Simulation summary

Ba2HfO4 (I4/mmm, #139) by GGA-PBE -> total spin moment 0.00 μB per formula unit
TlHgRuCl6 (C2) by r²SCAN+rVV10 -> total magnetic moment 1.00 μB/formula unit